EAM (force field) gives the W-Ag compound W4Ag (space group #139) a volume of the unit cell (10 atoms) of 163.9 Å³ and a volume per atom of 16.39 Å³.

PBEsol predicts that the Sr-Pt-Al compound SrPtAl2 (space group #166) has a volume of the unit cell (hexagonal axes, Z = 3) of 269.5 Å³ and a volume per atom of 22.46 Å³.

PET-OMat-S (machine-learned potential) predicts that the cadmium mercury zinc sulfide CdHgZn2S4 (space group #156) has a volume of the unit cell of 186.1 Å³, a number of atoms in the cell of 8 and a volume per atom of 23.27 Å³.

LDA gives B1 InN a volume of the unit cell (8 atoms) of 99.14 Å³.